Simulation summary

CsAu3S2 (P-3m1), holes in the valence band | HSE06 + SOC | highest power factor over relaxation time (300 K): 7.4 ×10¹⁰ W/(m K² s) | highest power factor over relaxation time (600 K): 19 ×10¹⁰ W/(m K² s) | highest power factor over relaxation time (900 K): 34 ×10¹⁰ W/(m K² s)
Ga3AsTeSe2 (Cm), holes in the valence band | HSE06 + SOC | highest power factor over relaxation time (300 K): 5.5 ×10¹⁰ W/(m K² s) | highest power factor over relaxation time (600 K): 14 ×10¹⁰ W/(m K² s) | highest power factor over relaxation time (900 K): 23 ×10¹⁰ W/(m K² s)
NaCl-type caesium hydride, holes in the valence band | r2SCAN + SOC | highest power factor over relaxation time (300 K): 14 ×10¹⁰ W/(m K² s) | highest power factor over relaxation time (600 K): 37 ×10¹⁰ W/(m K² s) | highest power factor over relaxation time (900 K): 64 ×10¹⁰ W/(m K² s)
Cu2BeSiTe4 (I-42m), holes | r2SCAN + SOC (remark: The undoped crystal's own electrons and holes change the coefficient by 10 μV/K or more up to 10¹⁸ per cm³ at 300 K, up to 10¹⁹ at 600 K and up to 10²⁰ at 900 K, and the second set's often at heavier doping and lower temperature too. Those values, of which some even have their sign reversed, hang on the gap, and on giving electrons and holes the same relaxation time. r2SCAN usually makes a gap too narrow. HSE06 gives these bands a gap of 0.64 eV) | highest power factor over relaxation time (300 K): 5.4 ×10¹⁰ W/(m K² s) | highest power factor over relaxation time (600 K): 22 ×10¹⁰ W/(m K² s) | highest power factor over relaxation time (900 K): 45 ×10¹⁰ W/(m K² s)
Sr4SnTe5 (I4/mmm), CB electrons | HSE06 + SOC | highest power factor over relaxation time (300 K): 13 ×10¹⁰ W/(m K² s) | highest power factor over relaxation time (600 K): 37 ×10¹⁰ W/(m K² s) | highest power factor over relaxation time (900 K): 66 ×10¹⁰ W/(m K² s)
KScO2 (R-3m), CB electrons | HSE06 + SOC | highest power factor over relaxation time (300 K): 12 ×10¹⁰ W/(m K² s) | highest power factor over relaxation time (600 K): 34 ×10¹⁰ W/(m K² s) | highest power factor over relaxation time (900 K): 61 ×10¹⁰ W/(m K² s)
SrBiGaO4 (Cmcm), holes | HSE06 + SOC | highest power factor over relaxation time (with a coefficient of at least 100 microvolt per K, 300 K): 32 ×10¹⁰ W/(m K² s)
rhombohedral diantimony tritelluride (R-3m), CB electrons | HSE06 + SOC | highest power factor over relaxation time (with a coefficient of at least 100 microvolt per K, 600 K): 12 ×10¹⁰ W/(m K² s)
cubic perovskite RbHgF3 (Pm-3m), holes | r2SCAN + SOC (remark: The undoped crystal's own electrons and holes change the coefficient by 10 μV/K or more up to 10¹⁸ per cm³ at 900 K, and the second set's often at heavier doping and lower temperature too. Those values hang on the gap, and on giving electrons and holes the same relaxation time. r2SCAN usually makes a gap too narrow. HSE06 gives these bands a gap of 2.21 eV) | highest power factor over relaxation time (300 K): 34 ×10¹⁰ W/(m K² s) | highest power factor over relaxation time (600 K): 63 ×10¹⁰ W/(m K² s) | highest power factor over relaxation time (900 K): 89 ×10¹⁰ W/(m K² s)
In2AlAsSe3 (Cm), holes in the valence band | HSE06 + SOC | highest power factor over relaxation time (300 K): 12 ×10¹⁰ W/(m K² s) | highest power factor over relaxation time (600 K): 21 ×10¹⁰ W/(m K² s) | highest power factor over relaxation time (900 K): 27 ×10¹⁰ W/(m K² s)
Ba4Bi2O (I4mm), CB electrons | r2SCAN + SOC (remark: The undoped crystal's own electrons and holes change the coefficient by 10 μV/K or more up to 10¹⁸ per cm³ at 600 K and up to 10¹⁹ at 900 K, and the second set's often at heavier doping and lower temperature too. Those values hang on the gap, and on giving electrons and holes the same relaxation time. r2SCAN usually makes a gap too narrow. HSE06 gives these bands a gap of 0.49 eV) | highest power factor over relaxation time (with a coefficient of at least 100 microvolt per K, 300 K): 2.2 ×10¹⁰ W/(m K² s) | highest power factor over relaxation time (with a coefficient of at least 100 microvolt per K, 600 K): 6.9 ×10¹⁰ W/(m K² s)
Zn4TeSe2S (I-42m), holes | HSE06 + SOC | highest power factor over relaxation time (300 K): 6.9 ×10¹⁰ W/(m K² s) | highest power factor over relaxation time (600 K): 22 ×10¹⁰ W/(m K² s) | highest power factor over relaxation time (900 K): 42 ×10¹⁰ W/(m K² s)
MgZn2As2 (P-3m1), holes in the valence band | r2SCAN + SOC (remark: The undoped crystal's own electrons and holes change the coefficient by 10 μV/K or more up to 10¹⁹ per cm³ at 600 K and up to 10²⁰ at 900 K, and the second set's often at heavier doping and lower temperature too. Those values, of which some even have their sign reversed, hang on the gap, and on giving electrons and holes the same relaxation time. r2SCAN usually makes a gap too narrow. HSE06 gives these bands a gap of 0.58 eV) | highest power factor over relaxation time (with a coefficient of at least 100 microvolt per K, 300 K): 5.7 ×10¹⁰ W/(m K² s) | highest power factor over relaxation time (with a coefficient of at least 100 microvolt per K, 600 K): 21 ×10¹⁰ W/(m K² s)
silver(I) permanganate (P2_1/c), CB electrons | HSE06 + SOC | highest power factor over relaxation time (300 K): 13 ×10¹⁰ W/(m K² s) | highest power factor over relaxation time (600 K): 20 ×10¹⁰ W/(m K² s) | highest power factor over relaxation time (900 K): 22 ×10¹⁰ W/(m K² s)
CaCuScSeS2 (Cmcm), holes in the valence band | HSE06 + SOC | highest power factor over relaxation time (300 K): 9.4 ×10¹⁰ W/(m K² s) | highest power factor over relaxation time (600 K): 28 ×10¹⁰ W/(m K² s) | highest power factor over relaxation time (900 K): 44 ×10¹⁰ W/(m K² s)
cubic sodium monosulfide, CB electrons | HSE06 + SOC | highest power factor over relaxation time (300 K): 2.3 ×10¹⁰ W/(m K² s) | highest power factor over relaxation time (600 K): 6.3 ×10¹⁰ W/(m K² s) | highest power factor over relaxation time (900 K): 11 ×10¹⁰ W/(m K² s)
SrCaMgSbP (Cmc2_1), CB electrons | HSE06 + SOC | highest power factor over relaxation time (with a coefficient of at least 100 microvolt per K, 600 K): 12 ×10¹⁰ W/(m K² s)
potassium tetraperoxoniobate(V) (I-42m), holes in the valence band | r2SCAN + SOC (remark: The holes are so heavy that they may hop rather than move in bands, which the calculation assumes) | highest power factor over relaxation time (300 K): 11 ×10¹⁰ W/(m K² s) | highest power factor over relaxation time (600 K): 12 ×10¹⁰ W/(m K² s) | highest power factor over relaxation time (900 K): 11 ×10¹⁰ W/(m K² s)
scandium(III) fluoride (R-3c), CB electrons | r2SCAN + SOC | highest power factor over relaxation time (300 K): 41 ×10¹⁰ W/(m K² s) | highest power factor over relaxation time (600 K): 72 ×10¹⁰ W/(m K² s) | highest power factor over relaxation time (900 K): 87 ×10¹⁰ W/(m K² s)
Ag2Ga2Se3S (C2), holes in the valence band | HSE06 + SOC | highest power factor over relaxation time (300 K): 11 ×10¹⁰ W/(m K² s) | highest power factor over relaxation time (600 K): 29 ×10¹⁰ W/(m K² s) | highest power factor over relaxation time (900 K): 41 ×10¹⁰ W/(m K² s)
germanium(IV) oxide (C2), holes in the valence band | r2SCAN + SOC (remark: The holes are so heavy that they may hop rather than move in bands, which the calculation assumes) | highest power factor over relaxation time (300 K): 10 ×10¹⁰ W/(m K² s) | highest power factor over relaxation time (600 K): 12 ×10¹⁰ W/(m K² s) | highest power factor over relaxation time (900 K): 11 ×10¹⁰ W/(m K² s)
Ba2TeO5 (C2/c), electrons | r2SCAN + SOC | highest power factor over relaxation time (300 K): 3.1 ×10¹⁰ W/(m K² s) | highest power factor over relaxation time (600 K): 8.0 ×10¹⁰ W/(m K² s) | highest power factor over relaxation time (900 K): 14 ×10¹⁰ W/(m K² s)
digallium trisulfide (Cm), holes in the valence band | r2SCAN + SOC | highest power factor over relaxation time (300 K): 14 ×10¹⁰ W/(m K² s) | highest power factor over relaxation time (600 K): 27 ×10¹⁰ W/(m K² s) | highest power factor over relaxation time (900 K): 39 ×10¹⁰ W/(m K² s)
Ca3SnTe4 (P4/mmm), holes in the valence band | HSE06 + SOC | highest power factor over relaxation time (with a coefficient of at least 100 microvolt per K, 900 K): 24 ×10¹⁰ W/(m K² s)
Cu3TaSe3S (R3m), holes in the valence band | HSE06 + SOC | highest power factor over relaxation time (300 K): 12 ×10¹⁰ W/(m K² s) | highest power factor over relaxation time (600 K): 35 ×10¹⁰ W/(m K² s) | highest power factor over relaxation time (900 K): 52 ×10¹⁰ W/(m K² s)
KAlH4P4O14 (P-1), CB electrons | r2SCAN + SOC | highest power factor over relaxation time (300 K): 3.0 ×10¹⁰ W/(m K² s) | highest power factor over relaxation time (600 K): 8.4 ×10¹⁰ W/(m K² s) | highest power factor over relaxation time (900 K): 15 ×10¹⁰ W/(m K² s)
Zr3Ni4Sb2As2 (I-42m), CB electrons | HSE06 + SOC | highest power factor over relaxation time (300 K): 12 ×10¹⁰ W/(m K² s) | highest power factor over relaxation time (600 K): 36 ×10¹⁰ W/(m K² s) | highest power factor over relaxation time (900 K): 64 ×10¹⁰ W/(m K² s)
Ge3TeSe2 (P21/m), electrons | r2SCAN + SOC (remark: The undoped crystal's own electrons and holes change the coefficient by 10 μV/K or more up to 10¹⁸ per cm³ at 300 K, up to 10¹⁹ at 600 K and up to 10²⁰ at 900 K, and the second set's often at heavier doping and lower temperature too. Those values hang on the gap, and on giving electrons and holes the same relaxation time. r2SCAN usually makes a gap too narrow. HSE06 gives these bands a gap of 0.42 eV) | highest power factor over relaxation time (with a coefficient of at least 100 microvolt per K, 300 K): 6.0 ×10¹⁰ W/(m K² s)
Ag2HgSiSeS3 (Cm), electrons | r2SCAN + SOC (remark: The undoped crystal's own electrons and holes change the coefficient by 10 μV/K or more up to 10¹⁸ per cm³ at 900 K, and the second set's often at heavier doping and lower temperature too. Those values hang on the gap, and on giving electrons and holes the same relaxation time. r2SCAN usually makes a gap too narrow. HSE06 gives these bands a gap of 1.33 eV) | highest power factor over relaxation time (with a coefficient of at least 100 microvolt per K, 300 K): 1.7 ×10¹⁰ W/(m K² s) | highest power factor over relaxation time (with a coefficient of at least 100 microvolt per K, 600 K): 4.8 ×10¹⁰ W/(m K² s) | highest power factor over relaxation time (with a coefficient of at least 100 microvolt per K, 900 K): 21 ×10¹⁰ W/(m K² s)
KLi2As (Pmmn), CB electrons | HSE06 + SOC | highest power factor over relaxation time (300 K): 2.1 ×10¹⁰ W/(m K² s) | highest power factor over relaxation time (600 K): 5.9 ×10¹⁰ W/(m K² s) | highest power factor over relaxation time (900 K): 11 ×10¹⁰ W/(m K² s)
RhAsP (P21/c), holes | r2SCAN + SOC (remark: The undoped crystal's own electrons and holes change the coefficient by 10 μV/K or more up to 10¹⁸ per cm³ at 600 K and up to 10¹⁹ at 900 K, and the second set's often at heavier doping and lower temperature too. Those values hang on the gap, and on giving electrons and holes the same relaxation time. r2SCAN usually makes a gap too narrow. HSE06 gives these bands a gap of 0.87 eV) | highest power factor over relaxation time (300 K): 14 ×10¹⁰ W/(m K² s) | highest power factor over relaxation time (600 K): 44 ×10¹⁰ W/(m K² s) | highest power factor over relaxation time (900 K): 75 ×10¹⁰ W/(m K² s)
L-Mg2NF, CB electrons | r2SCAN + SOC | highest power factor over relaxation time (300 K): 2.3 ×10¹⁰ W/(m K² s) | highest power factor over relaxation time (600 K): 6.3 ×10¹⁰ W/(m K² s) | highest power factor over relaxation time (900 K): 11 ×10¹⁰ W/(m K² s)